Calculated properties

According to r²SCAN, monoclinic distrontium silicate has a Debye velocity v_D of 3.67 km/s, a maximum speed of sound in any direction of 6.61 km/s, a slowest speed of sound in any crystal direction of 2.75 km/s, a characteristic acoustic impedance of the polycrystalline material of 26.8 MRayl and a Cahill–Watson–Pohl κ_L,min at T = 300 K of 1.04 W/m·K.